## Mn2O12S3 [R3, #146]
r²SCAN+rVV10 results
cell volume V (hexagonal axes, Z = 3): 628.3 Å³

## Ca2Mo3N7 [P-421m, #113]
r2SCAN meta-GGA results
cell volume V: 367.9 Å³
number of atoms in the cell: 24

## Be3Cd2O5 [I-4m2, #119]
HSE06 hybrid DFT results
cell volume: 198.1 Å³
number of atoms in the cell: 20

## LiSb2Th [P4/nmm, #129]
r²SCAN+rVV10 results
volume of the conventional unit cell (Z = 2): 205.0 Å³

## CaCl2 [Pnma, #62]
r²SCAN+rVV10+SOC results
remark: doubtful: it relaxed to a cell whose proportions differ from the given one's by over 8%
unit cell volume: 334.8 Å³
number of formula units Z: 4
volume per atom: 27.90 Å³

## TiNbCo2Si2 [Cm]
r2SCAN meta-GGA results
cell volume V (12 atoms): 175.7 Å³

## Gd2OSc2Tl2 [I4/mmm, #139]
r2SCAN meta-GGA results
unit cell volume (Z = 2): 317.5 Å³
volume per atom: 22.68 Å³

## TaIr2Ni [P4/mmm]
PET-OMat-S (machine-learned potential) results
cell volume: 57.31 Å³
number of atoms in the cell: 4
volume per atom: 14.33 Å³

## HfN4Zn2Zr [P2/m, #10]
HISS+SOC results
cell volume (8 atoms): 88.80 Å³

## CrGaO6Tl2 [C2/m, #12]
r2SCAN meta-GGA results
cell volume V (Z = 2): 223.8 Å³

## Ti5AlC3H [R3m, #160]
r2SCAN meta-GGA results
unit cell volume (hexagonal axes): 348.0 Å³
number of atoms in the cell: 30

## Bi2MgTe5Tl2 [P3m1, #156]
r2SCAN meta-GGA results
unit cell volume: 356.3 Å³
number of atoms in the cell: 10

## cubic Laves phase Au2Pb
DFT (PBEsol) results
unit cell volume: 508.0 Å³
number of atoms in the cell: 24

## AsBaO8PSr2 [R3m, #160]
r2SCAN meta-GGA results
volume of the conventional unit cell (hexagonal axes, Z = 3): 543.7 Å³

## Al3In3O12Sc2 [R3, #146]
DFT (PBEsol) results
cell volume (hexagonal axes): 642.5 Å³
number of formula units Z: 3

## BiMg2N [R-3m, #166]
r2SCAN meta-GGA results
unit cell volume (hexagonal axes, 12 atoms): 211.0 Å³

## Lu4O12Sn3 [P-1, #2]
r2SCAN meta-GGA results
cell volume V: 239.6 Å³
number of atoms in the cell: 19

## cubic Na3PSe4 [I-43m]
r2SCAN meta-GGA results
unit-cell volume (Z = 2): 390.5 Å³

## Al5Nb [R32, #155]
DFT (PBEsol) results
unit-cell volume (hexagonal axes): 288.9 Å³
number of atoms in the cell: 18
volume per atom: 16.05 Å³

## ScRuGa5 [P4/mmm]
DFT (PBEsol) results
unit-cell volume (Z = 1): 116.2 Å³

## FeS [P63/mmc, #194]
DFT (PBEsol) results
cell volume V (Z = 2): 46.98 Å³
volume per atom: 11.75 Å³

## Mg2ZnO3 [P-3m1]
DFT (PBEsol) results
unit cell volume: 56.83 Å³
number of atoms in the cell: 6

## B4Rh3Sc [P63/m, #176]
r2SCAN meta-GGA results
unit-cell volume (Z = 2): 168.5 Å³
volume per atom: 10.53 Å³

## S [I4/mmm]
r²SCAN+D4 results
cell volume: 89.26 Å³
number of atoms in the cell: 4